First-principles data

[HSE06 with independent particles] magnesium orthotellurate (R-3, No. 148): Abbe number on HSE06's bands = 54.1, electronic permittivity by independent particles on HSE06's bands = 2.99, absorption coefficient at 193 nm on HSE06's bands = 13.95 per μm